First-principles data

Q: What does DFT-r2SCAN give for tetragonal RhRb5SO2 [P4/mmm, #123] (remark: another spin order may be lower)?
A: The net magnetic moment is 2.00 μB per formula unit.